Calculated properties

At the r²SCAN+U level, Ac3Ni2MnO9 (P-3m1, no. 164) shows a net spin moment of 0.40 μB per atom.